Crystal; Space group; Method; Remark; Net moment per formula unit [μB]
AgMgBaNa; P4/nmm; DFT-r2SCAN; -; 0.00
In₂SeS; R3m; r2SCAN+rVV10; -; 0.00
HfS; P6₃/mmc; rev-vdW-DF2; -; 0.00
spinel Ga₂ZnO₄; -; r2SCAN+rVV10; -; 0.00
CaNiGa; P4/nmm; DFT-PBEsol; -; 0.00
Fe₃Mg₃As₄; P4̄3m; DFT-PBEsol; not the ground state; 4.31
GaCu₂Sc₃; P3̄m1; r2SCAN+rVV10; -; 0.00
RbGa7; R-3m; DFT-r2SCAN; -; 0.00
BaMnP; P4/nmm; DFT-r2SCAN; other calculations of this phase find no net moment; 1.80
GaZn₂PN₄; I4̄; r2SCAN+rVV10; -; 0.00
FeVO4; Cmcm; PBE+U; -; 0.00
Mn2AsCl; P4mm; rev-vdW-DF2; not the ground state; 2.83
Hg₂AgPu₅; I4/mcm; DFT-r2SCAN; -; 31.4
GaIn₂N₃; Cmc2₁; r2SCANh; -; 0.00
NiCo₃Si₁₀; P3̄m1; DFT-r2SCAN; -; 0.00
MnFe2P6; P2/m; DFT-PBE; -; 1.00
ZnCd₅O₆; C2/m; DFT-r2SCAN; -; 0.00
CoW₆Ta; P4/mmm; DFT-r2SCAN; another spin order may be lower; 2.11
SnSi₃; Cm; DFT-r2SCAN; -; 0.00
Cr₂FeLiO₈; C2/m; r2SCAN+U; -; 0.00
Cr₂VHf₂N₅; R3m; mBEEF; another spin order may be lower; 5.89
In₇Nb₂N; P3̄m1; DFT-r2SCAN; -; 0.00
Fe3VO6; Pna21; r2SCAN+U+rVV10; the magnetic order is undecided; 3.0
RhMn₃Zr₄; P4/mmm; DFT-PBEsol; another spin order may be lower; 1.23
scheelite-type VLuO₄; -; r2SCAN+rVV10; -; 0.00
V₂CaO₄; Pnma; DFT-r2SCAN; -; 0.00
Mo₃Fe₂O₈; P6₃mc; r2SCAN+D4; in its own antiferromagnetic order; 0.00
MnVNb; Imma; DFT-PBE; other calculations of this phase find no net moment; 0.56
Sr₅As₃; C2/m; DFT-r2SCAN; the magnetic order is undecided; 0.98
CrFeCs₂Cl₆; C2/m; r2SCAN+U; -; 0.00
Li₆Si₂O₇; P4̄2₁m; DFT-HSE06; -; 0.00
MgMn₂O₉P₂; Pnma; r2SCAN+U; the magnetic order is undecided; 8.00